First-principles data

Compound, Symmetry, Method, Remark, Result
MnFe4Te4, No. 25, DFT (r2SCAN), -, total spin moment 0.00 μB/formula unit
Rb3NaGe4, No. 115, DFT (r2SCAN), -, net magnetic moment 0.00 μB per formula unit
HfZrPtCo, No. 216, hybrid DFT (HSE06), another spin order may be lower, magnetic moment 1.46 μB per formula unit
titanium dibromide (TiBr2), No. 164, r2SCAN+U+rVV10, -, total magnetic moment 0.00 μB per formula unit
Hf6Zr3GeO20, No. 111, hybrid DFT (HSE06), -, total spin moment 0.00 μB per formula unit
RbHg2Br5, No. 11, r2SCAN+rVV10, -, magnetic moment 0.00 μB per formula unit
LiRhH2, No. 123, DFT (r2SCAN), -, total magnetic moment per formula unit 0.00 Bohr magnetons
Nb3Fe, No. 123, r2SCAN+rVV10, another spin order may be lower, net magnetic moment 1.18 μB per formula unit